Computed values

formula  space group  case  functional  remark  result
HgGaAlSiAs4  I-4  -  r²SCAN  -  volume per atom 23.4 Å3/atom
triclinic InNa3I2Cl4  P-1, No. 2  +2% (001) biaxial strain  PET-OMAD-S+D3(BJ) (machine-learned potential)  -  lowest optical phonon frequency at Γ (imaginary shown as negative) 33.21 1/cm
YAu6Zn6  P6/mmm  -  r²SCAN  -  spectral extent of optical hyperbolicity 0.00 eV; avg. Im ε_inter for λ from 800 to 2500 nm 66
orthorhombic ZnCaBaSb2  Cmc21, No. 36  -  r2SCAN+rVV10  -  vib. free energy (50 K) 20 meV per atom; vib. free energy (100 K) 14 meV per atom; vib. free energy (200 K) -13 meV per atom; vib. free energy (298 K) -52 meV per atom; vib. free energy (600 K) -214 meV per atom; vib. free energy (1000 K) -490 meV per atom
rhombohedral Pt3IrCa2  R-3m, No. 166  -  HISS  -  lowest optical phonon frequency at Γ (imaginary shown as negative) 73.02 1/cm
monoclinic RhCoAc2O6  P21/c, No. 14  -  r2SCAN+U  -  magnetic moment on the cobalt atom 2.60 μ_B; magnetic moment on the rhodium atom 0.57 μ_B
orthorhombic NiTaTe5  Cmcm, No. 63  -  r2SCAN+rVV10  -  mean Bader effective charge QB of Ni 0.04 e; mean Bader effective charge QB of Ta 1.38 e; mean Bader effective charge QB of Te -0.28 e
perovskite yttrium scandate  -  oxygen self-interstitial (O_i), defect formation energy minimized over growth conditions  r2SCAN with HSE06 band edges  -  defect formation energy at the valence band maximum (q = +1) 1.81 eV; defect formation energy at the valence band maximum (q = 0) 2.51 eV; defect formation energy at the valence band maximum (q = -1) 5.07 eV; defect formation energy at the valence band maximum (q = -2) 7.33 eV
monoclinic RhY2GeSi  C2/m, No. 12  -  r²SCAN  -  shortest Rh–Si bond length 2.41 angstrom; shortest Rh–Ge bond length 2.69 angstrom; shortest Y–Ge bond length 2.89 angstrom; shortest Y–Si bond length 2.93 angstrom
La2BiO5  C2  -  r²SCAN  -  highest longitudinal piezoelectric constant e 0.60 C/m²; effective d33 along the optimum direction 7.4 pC/N; magnitude of dh 1.9 pC/N; maximum longitudinal piezoelectric voltage coefficient 55.2 mV m/N; largest squared thickness coupling factor 2.3 %; maximum thickness-shear-mode (TSM) coupling coefficient k² 1.7 %
triclinic MoSn3Zn4P16O48  P1, No. 1  -  r²SCAN  the magnetic order is undecided  magnetization M 0.06 μ_B/atom
scheelite-type silver periodate  -  -  HSE06+SOC  -  undoped Seebeck coefficient at 900 K -827 μV K⁻¹
hexagonal sodium arsenide  P63cm, No. 185  -  HSE  -  theoretical direct band gap 0.75 eV; theoretical band gap including spin-orbit coupling 0.67 eV
Ag2Au6Ga  Immm  -  r²SCAN  -  N(EF) 0.24 per eV per atom
monoclinic Cu3TlO2  C2/m, No. 12  temperature: 300  Boltzmann equation in the hybrid HSE06  relaxed again into space group I4/mmm  HSE06-BTE ⟨κl⟩ at 300 K 0.49 W m-1 K-1; lowest directional lattice thermal conductivity at 300 K from the Boltzmann transport equation with HSE06 0.30 W m-1 K-1; ratio of largest to smallest principal lattice thermal conductivity at 300 K from the phonon Boltzmann equation at the HSE06 level 1.91; mean phonon Γ/ω (HSE06, 300 K) 4.5 %; proportion of κ_lat carried by interband phonon tunnelling at 300 K in HSE06 34 %
Bi2Se2S  R-3m  holes  HSE06+SOC  -  Seebeck coefficient at 900 K and a carrier concentration of 1e+18 cm⁻³ -38 μV K⁻¹; Seebeck coefficient at 900 K and a carrier concentration of 1e+19 cm⁻³ 138 μV K⁻¹; Seebeck coefficient at 900 K and a carrier concentration of 1e+20 cm⁻³ 238 μV K⁻¹; Seebeck coefficient at 900 K and a carrier concentration of 1e+21 cm⁻³ 121 μV K⁻¹
GaSe monolayer contacted by Nb2CS2  -  -  r2SCAN+rVV10  -  rigid work of separation 0.267 J m⁻²; interlayer distance 3.377 angstrom; contact work function 5.793 eV; change in vacuum level upon adsorption of the 2D material -0.291 eV
tetragonal AuLa4  I4/m, No. 87  -  r²SCAN  -  magnetization M 0.00 μ_B/atom
tetragonal Pb2AgCl6  P42/mnm, No. 136  -  r2SCAN+rVV10  -  L* 37; a* coordinate in CIELAB color space -1; CIELAB b* -1; CIE 1976 a,b chroma 1
rhombohedral NiSb3P6O24  R3, No. 146  -  r2SCAN+U  -  NV (300 K) 1.9e+21 per cm³; energy separation to the next valence band of the same spin 0.00 eV; separation of the valence-band edges of the two spin channels 0.01 eV
LiLaAl  Imma  -  r²SCAN  -  mean E_vac for a set of vacancies 1.36 eV
monoclinic RbGdS2O8  P2/c, No. 13  -  HSE  -  theoretical VBM–CBM gap 7.56 eV
orthorhombic Pt3Sr2Ge5  Ibam, No. 72  -  r²SCAN  -  abs. cross section per particle volume (small sphere in water, 400–700 nm) 20 μm²/μm³; abs. cross section per particle volume (small sphere in water, 700–1350 nm) 5.6 μm²/μm³
trigonal UFr2Cl6  P-3m1, No. 164  -  r2SCAN+U  -  width of the fully spin-polarized energy window below the VBM 1.56 eV; CBM offset between the two spin channels 0.92 eV
Hf3Cr2Ga6  Pmmn  (001) surface  r²SCAN  -  surface energy σ 1.73 J m⁻²
tetragonal Mg2LaCa  P4/mmm, No. 123  -  r²SCAN  -  magnetization M 0.10 μ_B/atom
orthorhombic NaIO2F2  Cmcm, No. 63  p-type transport  HSE06+SOC  -  Seebeck coefficient at 600 K and a carrier concentration of 1e+18 cm⁻³ 839 μV K⁻¹; Seebeck coefficient at 600 K and a carrier concentration of 1e+19 cm⁻³ 641 μV K⁻¹; Seebeck coefficient at 600 K and a carrier concentration of 1e+20 cm⁻³ 442 μV K⁻¹; Seebeck coefficient at 600 K and a carrier concentration of 1e+21 cm⁻³ 242 μV K⁻¹
tetragonal FeTi2B2  P4/mbm, No. 127  -  r²SCAN  -  B0 223 GPa
orthorhombic SnAu2SrS4  I222, No. 23  -  r2SCAN+rVV10  -  rigidity modulus 9 GPa; elastic modulus 24 GPa
δ3-molybdenum mononitride  -  germanium at the molybdenum position (GeMo) (site 1 of 2), 1 out of 16  GGA-PBEsol  -  D(E) averaged from about 0.4 eV below to about 0.4 eV above EF 0.485 states/eV per atom
cubic uranium dioxide  Fm-3m, No. 225  -  r2SCAN+U  -  magnitude of the U spin magnetic moment with spin-orbit coupling 1.61 μ_B
orthorhombic Al3NiV12  Pmmm, No. 47  -  r²SCAN  -  bulk resistivity times mean free path along the axis where the product is largest 20.4 ×10⁻¹⁶ Ω m²; current spin polarisation P 0.0 %